Simulation summary

| Formula | Symmetry | Theory | Mean atomic volume [Å³ per atom] |
|---|---|---|---|
| AlBa₂Pd₂ | Fdd2 | r2SCAN | 27 |